{"compound": "Mg5B3O9F", "space_group": "Cm, No. 8", "method": "SevenNet-l3i5+D3(BJ) (machine-learned potential)", "volume [Å³ per atom]": 10}
{"compound": "In4GaAlN6", "space_group": "P3, No. 143", "method": "AM05", "volume [Å³ per atom]": 14}
{"compound": "LaZn9In2", "space_group": "R-3m", "method": "r²SCAN", "volume [Å³ per atom]": 18}
{"compound": "Ca6Ag2SnTe3", "space_group": "C2/m, No. 12", "method": "r2SCAN+rVV10", "volume [Å³ per atom]": 32}